Formula; Space group; System; Method; Surface ionization potential [eV]
Ti2VO6; P42/mnm; (101) surface, ending in half a plane of V over O, from the bulk band edges; r2SCAN+U; 6.54
InOOH-type ScO(OH); -; (010)-oriented surface; r2SCAN+rVV10; 5.59
Y7ScO12 (110); C2/c; terminated by Y over Y2O3, from the bulk band edges; hybrid DFT (HSE06); 5.58
K6Si2OS6; P21/c; (11-1) surface, ending in half a plane of K over K, half a plane of K and S, from the bulk band edges; r2SCAN+rVV10; 3.84
CoCrO4; Cmcm; (011) surface, ending in 4 O over Cr, from the bulk band edges; r2SCAN+U; 7.58
AuRhO2 (01-12); R-3m; -; DFT (r2SCAN); 4.87
MnHP2O7 (001); P21/c; terminated by Mn over HO4, from the bulk band edges; hybrid DFT (HSE06); 9.02
MgFe2O4 (110); Imma; -; r2SCAN+U+rVV10; 5.38
Ca(N3)2 (010); Fddd; terminated by 2 N over CaN2, from the bulk band edges; hybrid DFT (HSE06); 6.91
half-Heusler TaCoSn (311); F-43m; terminated by a half-occupied layer of Sn over Co, from the bulk band edges; DFT (r2SCAN); 5.00
dolomite-type MgSn(BO3)2 (10-14); -; -; r2SCAN+rVV10; 7.16
KNa2FeO3 (110); Pnma; terminated by KFeO over Na4O4, from the bulk band edges; r2SCAN+U; 3.84